First-principles data

crystal  symmetry  functional  cell volume (16 atoms) [Å³]
NaLaAuAs  F-43m  PET-OMat-S (machine-learned potential)  392.2